Compound  Symmetry  Method  Result
trigonal BaSr₂S₃  P3̄m1, trigonal  r2SCAN+rVV10  energy above hull 12 meV/atom; cohesive energy 5.02 eV/atom; density 3.91 g/cm³
orthorhombic Hf₃TaNi₂  Fmm2, orthorhombic  r²SCAN  states at the Fermi level 0.74 per eV per atom